orthorhombic KNaBeI4 (space group Pnma) was studied in r²SCAN+rVV10, where its mean refractive index change per unit pressure equals 66.35 10⁻³ per GPa, its maximum acousto-optical figure of merit n⁶p²/(ρv³) for longitudinal sound waves equals 132.08 10⁻¹⁵ s³/kg and its largest Brillouin scattering figure of merit n⁷p²/ρv equals 491.9 10⁻⁹ m² s/kg.
Within r²SCAN+rVV10, KBr3 (space group Pnma) is found to have a mean refractive index change per unit pressure of 65.77 10⁻³ per GPa, a maximum stress-optic coefficient of 84.01 per TPa, a maximum acousto-optical figure of merit n⁶p²/(ρv³) for longitudinal sound waves of 188 10⁻¹⁵ s³/kg and a largest Brillouin scattering figure of merit n⁷p²/ρv of 2432.9 10⁻⁹ m² s/kg.
Within r²SCAN+rVV10, monoclinic Cu2SiS3 (space group Cc) is found to have a mean refractive index change per unit pressure of 0.76 10⁻³ per GPa, a maximum stress-optic coefficient of 35.66 per TPa, a maximum acousto-optical figure of merit n⁶p²/(ρv³) for longitudinal sound waves of 32.7 10⁻¹⁵ s³/kg and a largest Brillouin scattering figure of merit n⁷p²/ρv of 549 10⁻⁹ m² s/kg.
tetragonal bismuth oxychloride (space group P4/nmm) was studied in r²SCAN+rVV10, where its mean refractive index change per unit pressure equals 19.40 10⁻³ per GPa, its maximum stress-optic coefficient equals 32.18 per TPa and its maximum acousto-optical figure of merit n⁶p²/(ρv³) for longitudinal sound waves equals 139 10⁻¹⁵ s³/kg.
Sr2OI2 (space group Ibam) was studied in r²SCAN+rVV10, where its mean refractive index change per unit pressure equals 21.28 10⁻³ per GPa, its maximum stress-optic coefficient equals 6.75 per TPa, its maximum acousto-optical figure of merit n⁶p²/(ρv³) for longitudinal sound waves equals 24.1 10⁻¹⁵ s³/kg and its largest Brillouin scattering figure of merit n⁷p²/ρv equals 252.6 10⁻⁹ m² s/kg.
monoclinic KI5O13 (space group C2) was studied in DFT-PBEsol, where its mean refractive index change per unit pressure equals 97.22 10⁻³ per GPa and its largest Brillouin scattering figure of merit n⁷p²/ρv equals 3432.1 10⁻⁹ m² s/kg.
Within DFT (r2SCAN), RbCu3Cl4 (space group I222) is found to have a mean refractive index change per unit pressure of 57.57 10⁻³ per GPa, a maximum acousto-optical figure of merit n⁶p²/(ρv³) for longitudinal sound waves of 88.82 10⁻¹⁵ s³/kg and a largest Brillouin scattering figure of merit n⁷p²/ρv of 923.9 10⁻⁹ m² s/kg.
tetragonal Tl4HgI2Br4 (space group P4/mnc) was studied in r²SCAN+rVV10, where its mean refractive index change per unit pressure equals 71.33 10⁻³ per GPa, its maximum stress-optic coefficient equals 78.8 per TPa, its maximum acousto-optical figure of merit n⁶p²/(ρv³) for longitudinal sound waves equals 308.58 10⁻¹⁵ s³/kg and its largest Brillouin scattering figure of merit n⁷p²/ρv equals 1553.8 10⁻⁹ m² s/kg.
monoclinic Rb2GeTe2S (space group C2/m) was studied in r²SCAN+rVV10, where its mean refractive index change per unit pressure equals 93.92 10⁻³ per GPa, its maximum acousto-optical figure of merit n⁶p²/(ρv³) for longitudinal sound waves equals 472.91 10⁻¹⁵ s³/kg and its largest Brillouin scattering figure of merit n⁷p²/ρv equals 1476.4 10⁻⁹ m² s/kg.
Within r²SCAN+rVV10, cubic Fr2Pb2O3 (space group I2_13) is found to have a mean refractive index change per unit pressure of 33.63 10⁻³ per GPa, a maximum stress-optic coefficient of 58.3 per TPa, a maximum acousto-optical figure of merit n⁶p²/(ρv³) for longitudinal sound waves of 74.81 10⁻¹⁵ s³/kg and a largest Brillouin scattering figure of merit n⁷p²/ρv of 343.6 10⁻⁹ m² s/kg.